Computed values

## WTi4 in C2/m
EAM (force field) results
unit cell volume: 174.7 Å³
number of formula units Z: 2

## MoN2W in P63/mmc, no. 194
DFT-PBE results
unit cell volume: 81.32 Å³
number of formula units Z: 2

## TiVW in P3m1
DFT (r2SCAN) results
unit cell volume: 45.59 Å³
number of formula units Z: 1
volume per atom: 15.20 Å³

## MoSe2Te2Zr in P3m1, no. 156
r2SCAN+rVV10 results
unit cell volume (6 atoms): 150.9 Å³

## ordered Hf0.5Zr0.5C in R-3m, no. 166
DFT (r2SCAN) results
unit cell volume (hexagonal axes): 153.4 Å³
number of atoms in the cell: 12

## Cd4SSe2Te in Cm, no. 8
DFT-PBEsol results
remark: doubtful: it relaxed to a cell whose proportions differ from the given one's by over 8%
unit cell volume: 459.9 Å³
number of formula units Z: 2
volume per atom: 28.75 Å³

## zincblende CGe in F-43m, no. 216
DFT-PBE results
unit cell volume (Z = 4): 97.70 Å³

## KSrFe4As4 in C2/m
DFT-PBEsol results
unit cell volume: 361.6 Å³
number of atoms in the cell: 20
volume per atom: 18.08 Å³